Calculated properties

1. Hf5ZrC4 [C2/m]: r²SCAN magnetic moment 0.00 μB/formula unit
2. MnPdPtO6 [P312]: PBEsol+SOC (remark: another spin order may be lower) magnetic moment 2.99 μB/formula unit
3. F₁₀InKV₂ [Pmma, no. 51]: PBE+U magnetic moment 0.00 μB/formula unit
4. Ni₃Sn [Pmmn, no. 59]: PBE magnetic moment 0.00 μB/formula unit
5. HfMnPb [P-62c, no. 190]: PBE (remark: another spin order may be lower) magnetic moment 2.12 μB/formula unit
6. monticellite (CaMgSiO4) [Pnma]: r²SCAN magnetic moment 0.00 μB/formula unit
7. Ba₄HfO₁₂V₃ [Cmmm, no. 65]: r²SCAN (remark: another spin order may be lower) magnetic moment 3.0 μB/formula unit
8. MnSe₃Ta [P2₁/m, no. 11]: LDA magnetic moment 0.00 μB/formula unit
9. Ge₅SeTe₄ [Imm2, no. 44]: r2SCAN+rVV10 magnetic moment 0.00 μB/formula unit
10. UPH [P-6m2]: r²SCAN magnetic moment 2.00 μB/formula unit
11. LiFeMn2O6 [R3]: r²SCAN magnetic moment 1.0 μB/formula unit
12. lanthanum ditelluride [Pma2, no. 28]: r2SCAN+rVV10 magnetic moment 0.00 μB/formula unit
13. Hf2TiVO8 [Cm]: r²SCAN (remark: another spin order may be lower) magnetic moment 1.00 μB/formula unit
14. Fe₂K₉Sn₂ [Cmcm, no. 63]: PBE (remark: another spin order may be lower) magnetic moment 5.7 μB/formula unit
15. Mn₂Te₅Y₂ [P-4m2, no. 115]: r2SCAN+rVV10 (remark: the magnetic order is undecided) magnetic moment 1.25 μB/formula unit
16. Cs₂K₅Mo₃O₁₃ [P2/c, no. 13]: r2SCAN+U (remark: the magnetic order is undecided) magnetic moment 1.00 μB/formula unit